First-principles data

r2SCAN+rVV10 run on MnBe2Sb in P3m1 finished: largest local moment = 3.53 μB, spontaneous magnetization = 0.00 T, absolute spin polarisation at the Fermi level = 11 %
HISS run on As1 C1 Co2 Cr4 in #164, lattice fixed to that of Cr4Zn2CAs finished: near-Fermi-level density of states (DOS, window half-width ≈ 0.2 eV) = 0.157 states/eV per atom, spin polarisation in the vicinity of the Fermi level = 50.25 %, maximum spin magnetic moment on a single atom = 4.090 μB
r2SCAN run on ThAu2Si2 in I4/mmm finished: crystal elongation from the Wulff construction = 1, flatness of the equilibrium crystal shape = 1.47, largest {hkl} Wulff area fraction = 69 %, weighted surface energy γ̄ (Wulff shape) = 0.899 J/m2, formation energy at a particle size of 5 nm = -0.431 eV per atom, degree of sphericity of the equilibrium crystal habit = 0.90
r2SCAN run on O6 Se2 Sn1 in #14, -2.4% (100) biaxial strain (remark: without LO-TO splitting) finished: top zone-centre optical mode = 897 1/cm
PBEsol run on chalcopyrite AgAlTe2, ε_[110] = -0.8%, uniaxial finished: computed minimum direct band gap = 1.114 eV; vs experiment: unstrained AgAlTe2 (chalcopyrite, I-42d): band gap 2.27 eV (direct)
r2SCAN+U shifted to the HSE06 gap run on Co1 Mo1 O6 Sr2 in #12 finished: computed absorption onset relative to the band gap = 0.29 eV, direct optical absorption onset E_onset at 10 μm⁻¹ = 2.99 eV, direct absorption coefficient at 589 nm = 0.00 per μm, limiting efficiency of a 0.5-micrometre-thick solar cell based on the direct absorption spectrum = 6.5 %
PBEsol run on Na2 O1 in #136 finished: frequency of the lowest Γ-point optical mode (negative values denote imaginary frequencies) = 73.42 1/cm, mean phonon thermal conductivity κ_ph at a temperature of 300 K = 7.359 W/m-K, lattice thermal conductivity κ_⊥ (normal to c) at 300 K = 6.391 W/m-K, lattice thermal conductivity parallel to c (300 K) = 9.297 W/m-K, direction-averaged lattice contribution to the thermal conductivity at 300 K with every element isotopically pure = 7.361 W/m-K
HSE06 run on In1 La1 Po2 in #38, neutral copper interstitial (Cu_i), relative to the pure elements, supercell of 24 atoms (remark: doubtful: it includes the strain energy of another functional's geometry) finished: ΔE_f = 1.02 eV
PET-MAD-S 1.6 (machine-learned potential) run on Cd3 Hg1 Se7 Zn3 in #160 finished: frequency of the lowest Γ-point optical mode (negative values denote imaginary frequencies) = 18.57 1/cm, mean phonon thermal conductivity κ_ph at a temperature of 300 K = 1.415 W/m-K, lattice thermal conductivity κ_⊥ (normal to c) at 300 K = 1.752 W/m-K, lattice thermal conductivity parallel to c (300 K) = 0.741 W/m-K, direction-averaged lattice contribution to the thermal conductivity at 300 K with every element isotopically pure = 1.445 W/m-K
SOGGA run on PbGeSn2S3Se in Pm (remark: doubtful: differences from other cells or methods may come from unequal k-meshes, smearings or other settings; without LO-TO splitting) finished: top zone-centre optical mode = 232 1/cm
r2SCAN+rVV10 run on Br2 Cl1 Cu1 K2 in #63 finished: effective mass of electrons = 0.45 m₀
r2SCAN run on Ca16NiSi7O32 in P1 finished: volume = 12.3 A^3/atom
r2SCAN run on NaAg3HfS4 in P-43m, (110) surface finished: surface formation energy = 0.52 J/m2
r2SCAN run on NH4Sb4F13 in I-4 finished: E_above_hull = 0.0 meV per atom, cohesive energy = 3.71 eV per atom, ρ_calc = 4.23 g cm⁻³, SOC-corrected formation energy = -2.079 eV per atom
r2SCAN run on Nb2Co6B in Fm-3m finished: plasma energy = 2.41 eV, root-mean-square Fermi velocity = 2.32 ×10⁵ m/s, product of electrical resistivity ρ and carrier mean free path λ = 21.1 ×10⁻¹⁶ Ω m²
r2SCAN + SOC run on Bi2 Ni4 Sb2 Ti3 in #121 (remark: The undoped crystal's own electrons and holes change the coefficient by 10 μV/K or more up to 10¹⁹ per cm³ at 600 K and up to 10²⁰ at 900 K, and the second set's often at heavier doping and lower temperature too. Those values, of which some even have their sign reversed, hang on the gap, and on giving electrons and holes the same relaxation time. HSE06 gives these bands a gap of 0.63 eV) finished: intrinsic carrier concentration n_i at T = 300 K = 1.4e+15 per cm³, intrinsic carrier concentration n_i at T = 600 K = 9.8e+17 per cm³, intrinsic carrier concentration n_i at T = 900 K = 1.3e+19 per cm³
r2SCAN+rVV10 run on Pnma SrZrO3(001) on Pm-3m FeCo(110) (remark: this method missed its lab check) finished: total (electronic + ionic) dielectric constant of the film's bulk phase along the interface normal = 31.2, optical permittivity ε_opt of the film material (bulk crystal, along the film normal) = 4.29
r2SCAN with HSE06 band edges run on Ba2CaWO6 in I4/m, F on O's site, site 8h at 0.24 0.3 0 (remark: further charges may be stable) finished: emission FWHM at 300 K for hole capture in charge state 0 = 0.67 eV
r2SCAN run on Sc2MgZn3 in P-3m1 finished: V_zz(Sc) = -0.65 ×10²¹ V/m², η of the EFG at Sc = 0.00, abs(C_Q) for Sc = 3.47 MHz, frequency of the uppermost Sc NQR line = 0.744 MHz, V_zz(Mg) = 0.62 ×10²¹ V/m², η of the EFG at Mg = 0.00
r2SCAN run on B2 Ir2 Nb1 in #9 finished: bulk modulus K = 303 GPa
r2SCAN+U run on Ni1 O6 Sr2 Te1 in #14 finished: antiferromagnetic ordering temperature = 19 K, mean-field critical temperature = 40 K, T_CW = -98 K, total magnon bandwidth W_mag = 19 meV, maximum magnon propagation speed = 11 km s⁻¹; vs experiment: Ni1 O6 Sr2 Te1 (monoclinic double perovskite, C2/m): Néel temperature 35 K (powder); Ni1 O6 Sr2 Te1 (phase not stated): Curie-Weiss temperature -210 K (nanostructure, nanocrystalline sample, magnetic susceptibility)
r2SCAN run on Cr6 Mn1 V2 in #12 finished: single-crystal elastic constant C46 = 1.8 GPa
PBEsol run on Cu2 Mg1 S4 Si1 in #121 (remark: without LO-TO splitting) finished: top zone-centre optical mode = 499 1/cm
r2SCAN+rVV10 run on Sr3Mg2Bi4 in C2/m finished: unscreened Drude plasma energy = 2.32 eV, smallest principal Drude plasma energy ħω_p = 0.94 eV, lowest plasmon excitation energy = 10.65 eV, solar-weighted absorptance of an optically thick sample = 60 %, VLT (10 nm film) = 43 %, hyperbolic window width = 0.08 eV
r2SCAN+U run on CoNbO4 in C2/m finished: single-crystal elastic constant C11 = 326 GPa, single-crystal elastic constant C12 = 118 GPa, single-crystal elastic constant C13 = 115 GPa, single-crystal elastic constant C22 = 395 GPa, single-crystal elastic constant C23 = 77.1 GPa, single-crystal elastic constant C33 = 394 GPa
r2SCAN run on monoclinic AgSbS2 in #15 finished: P_sp = 0.0 μC cm⁻²
r2SCAN with HSE06 band edges run on Sc3 Se6 Y1 in #11, zirconium incorporated on the yttrium sublattice (Zr_Y) finished: number of unpaired electrons (q = +1) = 0.00, number of unpaired electrons (q = 0) = 1
r2SCAN+rVV10 run on Ba1 S6 Sr5 in #12, at T = 300 K finished: κ_lat = 6.7 W/m-K, κ_L (isotopically pure) = 6.7 W/m-K, lattice thermal conductivity including grain-boundary scattering (100 nm grains) = 3.6 W/m-K, thermal diffusivity α (lattice only) = 4.8 mm²/s, C_V/V = 1.40 MJ/(m³ K), heat-capacity-weighted anharmonic linewidth-to-frequency ratio in percent = 1.2
r2SCAN + SOC run on B2 O6 U1 in #15, hole-type charge carriers (remark: The holes are so heavy that they may hop rather than move in bands, which the calculation assumes) finished: S (900 K, doping 1e+18 cm⁻³) = 819 μV K⁻¹, S (900 K, doping 1e+19 cm⁻³) = 621 μV K⁻¹, S (900 K, doping 1e+20 cm⁻³) = 422 μV K⁻¹, S (900 K, doping 1e+21 cm⁻³) = 225 μV K⁻¹
r2SCAN run on O20 Sn9 Ti1 in #12, neutral tin-site vacancy (V_Sn), Wyckoff position 4i (0.2, 0, 0.2), Sn-rich limit finished: change in net magnetisation = 0.0 μB
r2SCAN+rVV10 and r2SCAN run on SrLaAuSe2S in Cmcm finished: Raman shift of the strongest line = 170 1/cm, area percentage of the strongest Raman peak = 35, scattering efficiency of the strongest Raman line = 1200 ×10⁻⁹ per cm per sr, Raman efficiency (total) = 3600 ×10⁻⁹ per cm per sr, average electronic dielectric constant = 7.17
GW (G0W0 from r2SCAN) run on Cs2 Hg2 S3 in #12 finished: computed minimum direct band gap = 1.700 eV